First-principles data

r2SCAN+U gives MnZn2SrF8 (space group I-4, No. 82) a local magnetic moment on Mn of 4.41 μ_B.

r2SCAN+rVV10 predicts that BaMnP2Se8 (space group P-3) has a local magnetic moment on Mn of 3.28 μ_B.

r²SCAN predicts that RhPd14Pt (space group Amm2) has a local magnetic moment on Rh of 1.40 μ_B and a local magnetic moment on Pt of 0.58 μ_B.

r2SCAN+U gives MoSnMnO6 (space group P42nm, No. 102) a local magnetic moment on Mn of 3.44 μ_B and a local magnetic moment on Mo of 0.58 μ_B.

r²SCAN gives Rh2WV5 (space group Amm2, No. 38) a local magnetic moment on W of -0.16 μ_B.

r²SCAN predicts that TiFe7 (space group Im-3m) has a local magnetic moment on Ti of -1.11 μ_B.

r2SCAN+U gives VOF (space group Pnma, No. 62) a local magnetic moment on V of 1.59 μ_B.

r²SCAN gives VMn3Ag3Se8 (space group R-3m, No. 166) a local magnetic moment on Ag of -0.06 μ_B, a local magnetic moment on Mn of 3.94 μ_B and a local magnetic moment on V of 1.76 μ_B.

r²SCAN gives Pt2AgF11 (space group I4/mcm, No. 140) a local magnetic moment on Ag of 0.22 μ_B and a local magnetic moment on Pt of 0.32 μ_B.

r²SCAN predicts that AlNi2O4 (space group Fd-3m, No. 227) has a local magnetic moment on Ni of 1.34 μ_B and a local magnetic moment on O of 0.05 μ_B.

r²SCAN predicts that CoTeSe (space group P213, No. 198) has a local magnetic moment on Co of 1.14 μ_B and a local magnetic moment on Te of -0.05 μ_B.

r2SCAN+U predicts that LuCuB5O10 (space group Ibam) has a local magnetic moment on Cu of 0.74 μ_B.

r²SCAN gives Pd2MnSi (space group Cmcm) a local magnetic moment on Pd of 0.11 μ_B, a local magnetic moment on Mn of 4.12 μ_B and a local magnetic moment on Si of -0.04 μ_B.

r²SCAN gives NiZrGe2 (space group P4/nmm, No. 129) a local magnetic moment on Zr of 0.07 μ_B and a local magnetic moment on Ni of 0.50 μ_B.

r²SCAN gives Fe8Ge (space group I4/mmm, No. 139) a local magnetic moment on Ge of -0.10 μ_B.

r²SCAN predicts that C15 YFe2 (space group Fd-3m) has a local magnetic moment on Y of -0.56 μ_B and a local magnetic moment on Fe of 2.58 μ_B. Experimentally, YFe2 (Fd-3m) has an ordered moment of 1.77 μB (MgCu2 type, for Fe).

r²SCAN gives Pt2CaO6 (space group P-31m, No. 162) a local magnetic moment on Pt of 0.31 μ_B and a local magnetic moment on O of 0.19 μ_B.

r²SCAN gives InPd2Eu2 (space group C2/c, No. 15) a local magnetic moment on Eu of 6.82 μ_B and a local magnetic moment on Pd of -0.04 μ_B.

r²SCAN predicts that CoAgSn4 (space group C2/c) has a local magnetic moment on Co of 0.83 μ_B.

r2SCAN+U gives Ba2MnScO6 (space group Fm-3m) a local magnetic moment on Mn of 2.54 μ_B and a local magnetic moment on O of 0.17 μ_B.

r²SCAN predicts that AlCo5 (space group Cmmm, No. 65) has a local magnetic moment on Al of -0.08 μ_B.

r²SCAN predicts that IrNi5 (space group P4/mmm, No. 123) has a local magnetic moment on Ir of 0.62 μ_B.

r²SCAN gives RhCu2BaF8 (space group C2/m, No. 12) a local magnetic moment on Cu of 0.41 μ_B.

r2SCAN+rVV10 predicts that UY3Rb4Se8 (space group R-3m, No. 166) has a local magnetic moment on U of 2.63 μ_B.